[DFT-r2SCAN] In3O2Sr9 in P-3m1, no. 164: volume of the unit cell (Z = 1) = 442.4 Å³
[DFT-r2SCAN] Al4GaInO12Sc2 in P-1, no. 2: volume of the unit cell = 208.3 Å³, number of atoms in the cell = 20
[HSEsol] GaNi4SnTi2 in P4/mmm, no. 123: volume of the unit cell = 104.2 Å³, number of atoms in the cell = 8, volume per atom = 13.03 Å³
[MACE-MPA-0 (machine-learned potential)] V6IrAu in Pm-3: volume of the unit cell = 111.9 Å³, number of formula units Z = 1, volume per atom = 13.99 Å³
[r2SCAN+rVV10] B4Cs5Ir12Si8Th4 in Cmmm, no. 65: volume of the unit cell = 1737 Å³, number of formula units Z = 2
[DFT-r2SCAN] BeLiNi2 in Fm-3m, no. 225: volume of the unit cell = 149.3 Å³, number of atoms in the cell = 16
[DFT-r2SCAN] Na2Zr3Cl8 in R3m: volume of the unit cell (hexagonal axes) = 922.2 Å³, number of atoms in the cell = 39
[SG4] As4Cd2SiSn in I-42m, no. 121: volume of the unit cell (16 atoms) = 411.0 Å³, volume per atom = 25.69 Å³
[DFT-PBE] In2O3 in C2/m, no. 12: volume of the unit cell = 275.5 Å³, number of formula units Z = 4, volume per atom = 13.78 Å³
[DFT-PBE] ordered AgTe0.5Se0.5 in Pca21, no. 29: volume of the unit cell = 412.8 Å³, number of atoms in the cell = 16, volume per atom = 25.80 Å³
[HSEsol] Cs2Sb2Te5Zn in Pnma, no. 62: volume of the unit cell (40 atoms) = 1488 Å³
[DFT-r2SCAN] TiCrGe in Pnma: volume of the unit cell = 182.2 Å³, number of formula units Z = 4, volume per atom = 15.18 Å³
[DFT-PBEsol] ordered Hf0.25Zr0.75N in C2/m, no. 12: volume of the unit cell (16 atoms) = 187.0 Å³, volume per atom = 11.69 Å³
[MACE-MPA-0 (machine-learned potential)] Co5Fe2 in C2/m, no. 12: volume of the unit cell (14 atoms) = 158.8 Å³
[DFT-PBE] ordered Ta0.5Nb0.5Re in C2/m, no. 12: volume of the unit cell (8 atoms) = 131.1 Å³
[DFT-r2SCAN] Fe3H in I4/mmm, no. 139: volume of the unit cell (Z = 2) = 74.72 Å³